{"formula": "pentahydroborite (CaB2O(OH)6·2H2O)", "case": "conduction electrons", "xc": "r2SCAN + spin-orbit coupling", "Seebeck coefficient S at room temperature and doping concentration 1e+18 cm⁻³ [uV/K]": -418, "Seebeck coefficient S at room temperature and doping concentration 1e+19 cm⁻³ [uV/K]": -226, "Seebeck coefficient S at room temperature and doping concentration 1e+20 cm⁻³ [uV/K]": -76}
{"formula": "BaGa2P4O14", "sg": "P-1, triclinic", "case": "p-type transport", "xc": "HSE06 + spin-orbit coupling", "Seebeck coefficient S at room temperature and doping concentration 1e+18 cm⁻³ [uV/K]": 712, "Seebeck coefficient S at room temperature and doping concentration 1e+19 cm⁻³ [uV/K]": 514, "Seebeck coefficient S at room temperature and doping concentration 1e+20 cm⁻³ [uV/K]": 316, "Seebeck coefficient S at room temperature and doping concentration 1e+21 cm⁻³ [uV/K]": 126}
{"formula": "BiY3O7", "sg": "P-1, triclinic", "case": "p-type transport", "xc": "r2SCAN + spin-orbit coupling", "Seebeck coefficient S at room temperature and doping concentration 1e+18 cm⁻³ [uV/K]": 682, "Seebeck coefficient S at room temperature and doping concentration 1e+19 cm⁻³ [uV/K]": 484, "Seebeck coefficient S at room temperature and doping concentration 1e+20 cm⁻³ [uV/K]": 289, "Seebeck coefficient S at room temperature and doping concentration 1e+21 cm⁻³ [uV/K]": 117}
{"formula": "Hf2CN4", "sg": "P-3m1, trigonal", "case": "conduction electrons", "xc": "r2SCAN + spin-orbit coupling", "Seebeck coefficient S at room temperature and doping concentration 1e+18 cm⁻³ [uV/K]": -572, "Seebeck coefficient S at room temperature and doping concentration 1e+19 cm⁻³ [uV/K]": -375, "Seebeck coefficient S at room temperature and doping concentration 1e+20 cm⁻³ [uV/K]": -189, "Seebeck coefficient S at room temperature and doping concentration 1e+21 cm⁻³ [uV/K]": -46}
{"formula": "MoBi2O6", "sg": "Cmce, orthorhombic", "case": "conduction electrons", "xc": "r2SCAN + spin-orbit coupling", "remark": "The undoped crystal's own electrons and holes change the coefficient by 10 μV/K or more up to 10¹⁹ per cm³ at 600 K and up to 10¹⁹ at 900 K, and the second set's often at heavier doping and lower temperature too. Those values hang on the gap, and on giving electrons and holes the same relaxation time. r2SCAN usually makes a gap too narrow", "Seebeck coefficient S at room temperature and doping concentration 1e+18 cm⁻³ [uV/K]": -465, "Seebeck coefficient S at room temperature and doping concentration 1e+19 cm⁻³ [uV/K]": -268, "Seebeck coefficient S at room temperature and doping concentration 1e+20 cm⁻³ [uV/K]": -86}
{"formula": "AlBiBr6", "sg": "P-1, triclinic", "case": "conduction electrons", "xc": "HSE06 + spin-orbit coupling", "Seebeck coefficient S at room temperature and doping concentration 1e+18 cm⁻³ [uV/K]": -596, "Seebeck coefficient S at room temperature and doping concentration 1e+19 cm⁻³ [uV/K]": -399, "Seebeck coefficient S at room temperature and doping concentration 1e+20 cm⁻³ [uV/K]": -209, "Seebeck coefficient S at room temperature and doping concentration 1e+21 cm⁻³ [uV/K]": -41}
{"formula": "MgSrO2", "sg": "Pnma, orthorhombic", "case": "conduction electrons", "xc": "HSE06 + spin-orbit coupling", "Seebeck coefficient S at room temperature and doping concentration 1e+18 cm⁻³ [uV/K]": -366, "Seebeck coefficient S at room temperature and doping concentration 1e+19 cm⁻³ [uV/K]": -180, "Seebeck coefficient S at room temperature and doping concentration 1e+20 cm⁻³ [uV/K]": -52}
{"formula": "Ag2SnTeSe2", "sg": "Cmc21", "case": "electrons", "xc": "r2SCAN + spin-orbit coupling", "remark": "The undoped crystal's own electrons and holes change the coefficient by 10 μV/K or more up to 10¹⁸ per cm³ at 600 K and up to 10¹⁹ at 900 K, and the second set's often at heavier doping and lower temperature too. Those values hang on the gap, and on giving electrons and holes the same relaxation time. r2SCAN usually makes a gap too narrow. HSE06 gives these bands a gap of 0.63 eV", "Seebeck coefficient S at room temperature and doping concentration 1e+18 cm⁻³ [uV/K]": -139, "Seebeck coefficient S at room temperature and doping concentration 1e+19 cm⁻³ [uV/K]": -52}
{"formula": "Ta2Ba2O7", "sg": "Imma, orthorhombic", "case": "conduction electrons", "xc": "HSE06 + spin-orbit coupling", "Seebeck coefficient S at room temperature and doping concentration 1e+18 cm⁻³ [uV/K]": -446, "Seebeck coefficient S at room temperature and doping concentration 1e+19 cm⁻³ [uV/K]": -253, "Seebeck coefficient S at room temperature and doping concentration 1e+20 cm⁻³ [uV/K]": -98, "Seebeck coefficient S at room temperature and doping concentration 1e+21 cm⁻³ [uV/K]": -45}
{"formula": "NaCl-type CsI", "case": "conduction electrons", "xc": "r2SCAN + spin-orbit coupling", "Seebeck coefficient S at room temperature and doping concentration 1e+18 cm⁻³ [uV/K]": -360, "Seebeck coefficient S at room temperature and doping concentration 1e+19 cm⁻³ [uV/K]": -175, "Seebeck coefficient S at room temperature and doping concentration 1e+20 cm⁻³ [uV/K]": -73, "Seebeck coefficient S at room temperature and doping concentration 1e+21 cm⁻³ [uV/K]": -40}
{"formula": "NdTlSe2", "sg": "R-3m, rhombohedral", "case": "p-type transport", "xc": "DFT-HSE06", "Seebeck coefficient S at room temperature and doping concentration 1e+18 cm⁻³ [uV/K]": 324, "Seebeck coefficient S at room temperature and doping concentration 1e+19 cm⁻³ [uV/K]": 145, "Seebeck coefficient S at room temperature and doping concentration 1e+20 cm⁻³ [uV/K]": 42}
{"formula": "PtSe", "sg": "P4_2/mmc, tetragonal", "case": "p-type transport", "xc": "r2SCAN + spin-orbit coupling", "remark": "The undoped crystal's own electrons and holes change the coefficient by 10 μV/K or more up to 10¹⁸ per cm³ at 300 K, up to 10¹⁹ at 600 K and up to 10²⁰ at 900 K, and the second set's often at heavier doping and lower temperature too. Those values hang on the gap, and on giving electrons and holes the same relaxation time. r2SCAN usually makes a gap too narrow. HSE06 gives these bands a gap of 1.07 eV", "Seebeck coefficient S at room temperature and doping concentration 1e+18 cm⁻³ [uV/K]": 597, "Seebeck coefficient S at room temperature and doping concentration 1e+19 cm⁻³ [uV/K]": 444, "Seebeck coefficient S at room temperature and doping concentration 1e+20 cm⁻³ [uV/K]": 253, "Seebeck coefficient S at room temperature and doping concentration 1e+21 cm⁻³ [uV/K]": 99}
{"formula": "La3NS3", "sg": "Pnma, orthorhombic", "case": "conduction electrons", "xc": "r2SCAN + spin-orbit coupling", "Seebeck coefficient S at room temperature and doping concentration 1e+18 cm⁻³ [uV/K]": -435, "Seebeck coefficient S at room temperature and doping concentration 1e+19 cm⁻³ [uV/K]": -242, "Seebeck coefficient S at room temperature and doping concentration 1e+20 cm⁻³ [uV/K]": -90}
{"formula": "MoGa2O6", "sg": "P4_2/mnm, tetragonal", "case": "p-type transport", "xc": "r2SCAN + spin-orbit coupling", "remark": "The undoped crystal's own electrons and holes change the coefficient by 10 μV/K or more up to 10¹⁸ per cm³ at 900 K, and the second set's often at heavier doping and lower temperature too. Those values hang on the gap, and on giving electrons and holes the same relaxation time. r2SCAN usually makes a gap too narrow. HSE06 gives these bands a gap of 2.00 eV", "Seebeck coefficient S at room temperature and doping concentration 1e+18 cm⁻³ [uV/K]": 566, "Seebeck coefficient S at room temperature and doping concentration 1e+19 cm⁻³ [uV/K]": 368, "Seebeck coefficient S at room temperature and doping concentration 1e+20 cm⁻³ [uV/K]": 182, "Seebeck coefficient S at room temperature and doping concentration 1e+21 cm⁻³ [uV/K]": 48}
{"formula": "Ba2B10O17", "sg": "P-1, triclinic", "case": "conduction electrons", "xc": "HSE06 + spin-orbit coupling", "Seebeck coefficient S at room temperature and doping concentration 1e+18 cm⁻³ [uV/K]": -431, "Seebeck coefficient S at room temperature and doping concentration 1e+19 cm⁻³ [uV/K]": -238, "Seebeck coefficient S at room temperature and doping concentration 1e+20 cm⁻³ [uV/K]": -89}
{"formula": "Sr2LiSiO4F", "sg": "P2_1/m, monoclinic", "case": "conduction electrons", "xc": "HSE06 + spin-orbit coupling", "Seebeck coefficient S at room temperature and doping concentration 1e+18 cm⁻³ [uV/K]": -396, "Seebeck coefficient S at room temperature and doping concentration 1e+19 cm⁻³ [uV/K]": -206, "Seebeck coefficient S at room temperature and doping concentration 1e+20 cm⁻³ [uV/K]": -65}
{"formula": "ZrLa2O5", "sg": "Pnma, orthorhombic", "case": "conduction electrons", "xc": "HSE06 + spin-orbit coupling", "Seebeck coefficient S at room temperature and doping concentration 1e+18 cm⁻³ [uV/K]": -639, "Seebeck coefficient S at room temperature and doping concentration 1e+19 cm⁻³ [uV/K]": -442, "Seebeck coefficient S at room temperature and doping concentration 1e+20 cm⁻³ [uV/K]": -254, "Seebeck coefficient S at room temperature and doping concentration 1e+21 cm⁻³ [uV/K]": -85}
{"formula": "RuBiSe", "sg": "P2_1/c, monoclinic", "case": "conduction electrons", "xc": "HSE06 + spin-orbit coupling", "Seebeck coefficient S at room temperature and doping concentration 1e+18 cm⁻³ [uV/K]": -506, "Seebeck coefficient S at room temperature and doping concentration 1e+19 cm⁻³ [uV/K]": -309, "Seebeck coefficient S at room temperature and doping concentration 1e+20 cm⁻³ [uV/K]": -127, "Seebeck coefficient S at room temperature and doping concentration 1e+21 cm⁻³ [uV/K]": -48}
{"formula": "PdDy2BaO5", "sg": "P4/mbm, tetragonal", "case": "p-type transport", "xc": "r2SCAN + spin-orbit coupling", "Seebeck coefficient S at room temperature and doping concentration 1e+18 cm⁻³ [uV/K]": 755, "Seebeck coefficient S at room temperature and doping concentration 1e+19 cm⁻³ [uV/K]": 557, "Seebeck coefficient S at room temperature and doping concentration 1e+20 cm⁻³ [uV/K]": 362, "Seebeck coefficient S at room temperature and doping concentration 1e+21 cm⁻³ [uV/K]": 184}
{"formula": "BeCN2", "sg": "I-4m2, tetragonal", "case": "conduction electrons", "xc": "HSE06 + spin-orbit coupling", "Seebeck coefficient S at room temperature and doping concentration 1e+18 cm⁻³ [uV/K]": -552, "Seebeck coefficient S at room temperature and doping concentration 1e+19 cm⁻³ [uV/K]": -355, "Seebeck coefficient S at room temperature and doping concentration 1e+20 cm⁻³ [uV/K]": -170, "Seebeck coefficient S at room temperature and doping concentration 1e+21 cm⁻³ [uV/K]": -50}
{"formula": "Hf3Sr4O10", "sg": "I4/mmm, tetragonal", "case": "p-type transport", "xc": "r2SCAN + spin-orbit coupling", "Seebeck coefficient S at room temperature and doping concentration 1e+18 cm⁻³ [uV/K]": 648, "Seebeck coefficient S at room temperature and doping concentration 1e+19 cm⁻³ [uV/K]": 452, "Seebeck coefficient S at room temperature and doping concentration 1e+20 cm⁻³ [uV/K]": 267, "Seebeck coefficient S at room temperature and doping concentration 1e+21 cm⁻³ [uV/K]": 141}
{"formula": "Bi2O2S", "sg": "P-3m1, trigonal", "case": "conduction electrons", "xc": "HSE06 + spin-orbit coupling", "Seebeck coefficient S at room temperature and doping concentration 1e+18 cm⁻³ [uV/K]": -412, "Seebeck coefficient S at room temperature and doping concentration 1e+19 cm⁻³ [uV/K]": -227, "Seebeck coefficient S at room temperature and doping concentration 1e+20 cm⁻³ [uV/K]": -142, "Seebeck coefficient S at room temperature and doping concentration 1e+21 cm⁻³ [uV/K]": -66}
{"formula": "In2TeSe", "sg": "P-6m2, hexagonal", "case": "conduction electrons", "xc": "HSE06 + spin-orbit coupling", "Seebeck coefficient S at room temperature and doping concentration 1e+18 cm⁻³ [uV/K]": -218, "Seebeck coefficient S at room temperature and doping concentration 1e+19 cm⁻³ [uV/K]": -76, "Seebeck coefficient S at room temperature and doping concentration 1e+20 cm⁻³ [uV/K]": -22}
{"formula": "W2Ca3N6", "sg": "I4/mmm, tetragonal", "case": "conduction electrons", "xc": "HSE06 + spin-orbit coupling", "Seebeck coefficient S at room temperature and doping concentration 1e+18 cm⁻³ [uV/K]": -2, "Seebeck coefficient S at room temperature and doping concentration 1e+19 cm⁻³ [uV/K]": -2}
{"formula": "antiperovskite Ca3SnO", "sg": "Pm-3m", "case": "holes", "xc": "r2SCAN + spin-orbit coupling", "remark": "The undoped crystal's own electrons and holes change the coefficient by 10 μV/K or more up to 10¹⁸ per cm³ at 300 K, up to 10¹⁹ at 600 K and up to 10¹⁹ at 900 K, and the second set's often at heavier doping and lower temperature too. Those values hang on the gap, and on giving electrons and holes the same relaxation time. r2SCAN usually makes a gap too narrow. HSE06 gives these bands a gap of 0.23 eV", "Seebeck coefficient S at room temperature and doping concentration 1e+19 cm⁻³ [uV/K]": 93, "Seebeck coefficient S at room temperature and doping concentration 1e+20 cm⁻³ [uV/K]": 45}
{"formula": "P2Te2O9", "sg": "Cc, monoclinic", "case": "p-type transport", "xc": "r2SCAN + spin-orbit coupling", "Seebeck coefficient S at room temperature and doping concentration 1e+18 cm⁻³ [uV/K]": 651, "Seebeck coefficient S at room temperature and doping concentration 1e+19 cm⁻³ [uV/K]": 453, "Seebeck coefficient S at room temperature and doping concentration 1e+20 cm⁻³ [uV/K]": 262, "Seebeck coefficient S at room temperature and doping concentration 1e+21 cm⁻³ [uV/K]": 102}
{"formula": "Ba3Nb2O18P4", "sg": "P-1, triclinic", "case": "p-type transport", "xc": "r2SCAN + spin-orbit coupling", "Seebeck coefficient S at room temperature and doping concentration 1e+18 cm⁻³ [uV/K]": 644, "Seebeck coefficient S at room temperature and doping concentration 1e+19 cm⁻³ [uV/K]": 446, "Seebeck coefficient S at room temperature and doping concentration 1e+20 cm⁻³ [uV/K]": 251, "Seebeck coefficient S at room temperature and doping concentration 1e+21 cm⁻³ [uV/K]": 76}
{"formula": "BeCu2SiS4", "sg": "I-42m, tetragonal", "case": "p-type transport", "xc": "HSE06 + spin-orbit coupling", "Seebeck coefficient S at room temperature and doping concentration 1e+18 cm⁻³ [uV/K]": 551, "Seebeck coefficient S at room temperature and doping concentration 1e+19 cm⁻³ [uV/K]": 355, "Seebeck coefficient S at room temperature and doping concentration 1e+20 cm⁻³ [uV/K]": 170, "Seebeck coefficient S at room temperature and doping concentration 1e+21 cm⁻³ [uV/K]": 59}
{"formula": "InGa3O6", "sg": "Cm", "case": "holes", "xc": "HSE06 + spin-orbit coupling", "Seebeck coefficient S at room temperature and doping concentration 1e+18 cm⁻³ [uV/K]": 701, "Seebeck coefficient S at room temperature and doping concentration 1e+19 cm⁻³ [uV/K]": 503, "Seebeck coefficient S at room temperature and doping concentration 1e+20 cm⁻³ [uV/K]": 304, "Seebeck coefficient S at room temperature and doping concentration 1e+21 cm⁻³ [uV/K]": 106}
{"formula": "AgDyTe2", "sg": "P-42_1m, tetragonal", "case": "conduction electrons", "xc": "r2SCAN + spin-orbit coupling", "remark": "The undoped crystal's own electrons and holes change the coefficient by 10 μV/K or more up to 10¹⁸ per cm³ at 900 K, and the second set's often at heavier doping and lower temperature too. Those values hang on the gap, and on giving electrons and holes the same relaxation time. r2SCAN usually makes a gap too narrow. In the DFT code and without spin-orbit coupling, HSE06 gives these bands a gap of 1.42 eV", "Seebeck coefficient S at room temperature and doping concentration 1e+18 cm⁻³ [uV/K]": -455, "Seebeck coefficient S at room temperature and doping concentration 1e+19 cm⁻³ [uV/K]": -266, "Seebeck coefficient S at room temperature and doping concentration 1e+20 cm⁻³ [uV/K]": -128, "Seebeck coefficient S at room temperature and doping concentration 1e+21 cm⁻³ [uV/K]": -48}
{"formula": "nevskite (BiSe)", "case": "conduction electrons", "xc": "r2SCAN + spin-orbit coupling", "remark": "The undoped crystal's own electrons and holes change the coefficient by 10 μV/K or more up to 10²⁰ per cm³ at 300 K, up to 10²⁰ at 600 K and up to 10²⁰ at 900 K, and the second set's often at heavier doping and lower temperature too. Those values hang on the overlap, and on giving electrons and holes the same relaxation time. r2SCAN can close a real gap. HSE06 gives these bands no gap", "Seebeck coefficient S at room temperature and doping concentration 1e+18 cm⁻³ [uV/K]": -28, "Seebeck coefficient S at room temperature and doping concentration 1e+19 cm⁻³ [uV/K]": -37, "Seebeck coefficient S at room temperature and doping concentration 1e+20 cm⁻³ [uV/K]": -68}
{"formula": "In4MgCaS8", "sg": "R3m, rhombohedral", "case": "p-type transport", "xc": "r2SCAN + spin-orbit coupling", "remark": "The undoped crystal's own electrons and holes change the coefficient by 10 μV/K or more up to 10¹⁸ per cm³ at 900 K, and the second set's often at heavier doping and lower temperature too. Those values hang on the gap, and on giving electrons and holes the same relaxation time. r2SCAN usually makes a gap too narrow. HSE06 gives these bands a gap of 1.52 eV", "Seebeck coefficient S at room temperature and doping concentration 1e+18 cm⁻³ [uV/K]": 614, "Seebeck coefficient S at room temperature and doping concentration 1e+19 cm⁻³ [uV/K]": 420, "Seebeck coefficient S at room temperature and doping concentration 1e+20 cm⁻³ [uV/K]": 255, "Seebeck coefficient S at room temperature and doping concentration 1e+21 cm⁻³ [uV/K]": 149}